Task: estimate the r2SCAN+rVV10 result for Na2PtTe2 (#36).
Answer: total magnetic moment 0.00 μB per formula unit

Q: What does vdW-DF2 give for D022 VPd3 (I4/mmm) (remark: other calculations of this phase find no net moment)?
A: The total magnetic moment per formula unit is 0.92 μB.

Q: What does DFT (r2SCAN) give for Mg3Ni2O6 (C2)?
A: The total magnetization per formula unit is 0.00 Bohr magnetons.

Q: What does DFT (r2SCAN) give for IrGa4Al (#140)?
A: The magnetic moment per formula unit is 0.00 μB.

Q: What does r2SCAN+rVV10 give for Rh3AsSe7 (#146)?
A: The magnetic moment is 0.00 μB/formula unit.

Q: What does DFT (r2SCAN) give for Eu2AsI (R-3m)?
A: The net moment per formula unit is 14.0 μB.

Q: What does r2SCAN+rVV10 give for La2Al2I (P-6m2)?
A: The magnetic moment per formula unit is 0.00 μB.

Q: What does DFT (r2SCAN) give for Sc9Al3O2 (#164)?
A: The magnetic moment per formula unit is 3.6 μB.